Computed values

Within DFT (r2SCAN), the W-Mo-Cr compound WMoCr (Amm2) is found to have an energy above the convex hull of 152 meV atom⁻¹, an atomization energy per atom of 5.55 eV atom⁻¹, a DOS(E_F) of 0.44 per eV per atom, a bare linear specific-heat coefficient γ_b of 3.15 mJ/(mol K²), a mass density of 12.71 g/cm^3 and a formation energy E_f calculated with spin–orbit coupling (SOC) of 0.154 eV atom⁻¹.

the Sc-Mg-In compound ScMg₂In (P4/mmm) was studied in DFT (r2SCAN), where its energy above the convex hull equals 0.0 meV atom⁻¹, its atomization energy per atom equals 2.76 eV atom⁻¹, its DOS(E_F) equals 0.52 per eV per atom, its bare linear specific-heat coefficient γ_b equals 4.92 mJ/(mol K²) and its mass density equals 3.94 g/cm^3.

Ba₃STe₂ (P3̄m1) was studied in PET-OMAD-S (machine-learned potential), where its entropy at 298.15 K equals 283.20 J/(mol K).

β-CoSn₃ was studied in r2SCAN+DMFT at 600 K with a fixed double counting, where its DMFT magnetic-ion character of the band-edge states (lesser of the two edge values, 0 if there is no gap or a broad band defines it) equals 0.00 % and its electronic heat capacity coefficient by DMFT equals 5.44 mJ/(mol K²).

NiZn2In (P63/mmc) was studied in PBEsol+DMFT, where its γ_el equals 2.892 mJ/(mol K²).

Within PBEsol+DMFT, the Co-Pt-Ni-Al compound Co₂Pt₂NiAl (C2/m) (+1.5% [001] uniaxial strain) is found to have a γ_el of 67.38 mJ/(mol K²).

Within DFT (r2SCAN), Ti₈ON₇ (Fm3̄m) is found to have a constant-pressure heat capacity at 300 K of 304 J/(mol K), a specific heat c at T = 300 K of 0.610 kJ/(kg K) and an electronic heat capacity of 5 J/(mol K).

the barium indium silicide Ba₄In₃Si (Pmm2) was studied in DFT (r2SCAN), where its energy above the convex hull equals 39 meV atom⁻¹, its atomization energy per atom equals 3.03 eV atom⁻¹, its DOS(E_F) equals 0.24 per eV per atom, its bare linear specific-heat coefficient γ_b equals 4.48 mJ/(mol K²) and its mass density equals 4.86 g/cm^3.